Computed values

1. C18H28F6O6Zn in P-1: r2SCAN+rVV10 shifted to the HSE06 gap refractive index at long wavelengths 1.58, electronic permittivity 2.49, refractive index at 589 nm 1.60, birefringence at long wavelengths 0.173, birefringence at 589 nm 0.207, Abbe number 32
2. film of Cu(111) on W2C(101) (ζ-Fe2N structure): r2SCAN+rVV10 work of separation 3.44 J/m², work of adhesion (at most twice the metal's surface energy) 3.44 J/m², spacing 1.76 Å
3. SbP5 in P2_1/m: DFT (r2SCAN) calculated band gap with spin-orbit coupling 0.00 eV
4. BiAuOS in C2/m: HSE06 + SOC undoped conductivity over relaxation time (best conducting, 300 K) 1.4 ×10¹⁸ per Ω m s, undoped conductivity over relaxation time (best conducting, 600 K) 4.6 ×10¹⁸ per Ω m s, undoped conductivity over relaxation time (best conducting, 900 K) 8.6 ×10¹⁸ per Ω m s, undoped conductivity over relaxation time (second, 300 K) 0.63 ×10¹⁸ per Ω m s, undoped conductivity over relaxation time (second, 600 K) 2.4 ×10¹⁸ per Ω m s, undoped conductivity over relaxation time (second, 900 K) 4.8 ×10¹⁸ per Ω m s
5. MnNiPtIn in F-43m: DFT (r2SCAN) interband ε2 (3 eV) 8.3, interband ε2 (5 eV) 6.6
6. cubic Y2O3, V_Y–Ge_Y: hybrid DFT (HSE06) (remark: Ge_Y–v_Y(+2) can rearrange into a lower defect; the host may rearrange around Ge_Y–v_Y(+2); a lower state of Ge_Y–v_Y(+2) may be missing; shallow levels aren't counted) highest stable charge 2 e
7. Hf0.9Si0.1O2 gate dielectric on Si(100): r2SCAN with dielectric-dependent hybrid r2SCAN band edges (remark: a learned potential made the glass; this method failed its lab check) hole barrier 3.77 eV, photoemission threshold 2.79 eV
8. PtGeSeS2 in C2/m: r2SCAN + SOC (remark: The undoped crystal's own electrons and holes change the coefficient by 10 μV/K or more up to 10¹⁸ per cm³ at 900 K, and the second set's often at heavier doping and lower temperature too. Those values hang on the gap, and on giving electrons and holes the same relaxation time. r2SCAN usually makes a gap too narrow. HSE06 gives these bands a gap of 1.72 eV) undoped Seebeck coefficient (third, 900 K) -338 μV/K